Q: What does PBE give for Br3 Na4 P3 (Imm2)?
A: The unit-cell volume is 789.0 Å³ and the number of formula units Z is 2.

Q: What does SevenNet-0+D3(BJ) (machine-learned potential) give for zinc-blende GaSb (F-43m)?
A: The unit cell volume (8 atoms) is 230.1 Å³.

Task: estimate the PBE result for WC-type niobium nitride.
Answer: unit-cell volume 21.73 Å³ and number of atoms in the cell 2

Q: What does r2SCAN give for As2 Mo1 V1 (Pmc21)?
A: The cell volume is 127.8 Å³ and the number of atoms in the cell is 8.

Q: What does MACE-MPA-0 (machine-learned potential) give for Ag1 Cu1 Ni1 Sn1 (R3m)?
A: The conventional cell volume (hexagonal axes) is 375.2 Å³ and the number of atoms in the cell is 24.

Q: What does r2SCAN give for Ga1 Ni1 Pt2 (P4/mmm)?
A: The volume of the unit cell (4 atoms) is 55.00 Å³.

Q: What does r2SCAN give for Y4PSe2O (P2/m)?
A: The cell volume V (8 atoms) is 169.0 Å³.

Q: What does PET-OMat-S (machine-learned potential) give for Al1 Co1 Cu2 (R3m)?
A: The volume of the unit cell (hexagonal axes) is 147.0 Å³ and the number of atoms in the cell is 12.

Task: estimate the HSE06 result for Sr4SnS5 (I4/mmm).
Answer: volume of the unit cell (20 atoms) 539.0 Å³

Q: What does r²SCAN+D4 give for Ag3 Bi1 S3 (P-1)?
A: The volume of the unit cell is 304.6 Å³ and the number of atoms in the cell is 14.

Task: estimate the Stillinger-Weber (force field) result for Cd1 S4 Zn3 (P-43m).
Answer: unit-cell volume 168.6 Å³ and number of formula units Z 1

Task: estimate the r2SCAN result for Bi2 La2 Ni1 Pd1 (P-6m2).
Answer: volume of the conventional unit cell 155.6 Å³ and number of atoms in the cell 6

Q: What does r2SCAN give for Al1 Co3 (Fm-3m)?
A: The unit cell volume is 180.3 Å³ and the number of formula units Z is 4.

Task: estimate the PBE+D3(BJ) result for t-selenium.
Answer: unit cell volume (3 atoms) 73.26 Å³ and volume per atom 24.42 Å³

Q: What does r2SCAN give for Ag1 Cu2 Sn1 (P-6m2)?
A: The cell volume V (Z = 1) is 71.10 Å³.

Task: estimate the rVV10 result for P2 Se4 Ti1 Zr3 (Pm).
Answer: cell volume V 221.0 Å³ and number of formula units Z 1